First-principles data

## NiPdSb2 (P-3m1, no. 164), element: Sb
r²SCAN+rVV10, harmonic results
RMS displacement of Sb along one axis at 298 K (r2SCAN+rVV10): 0.078 angstrom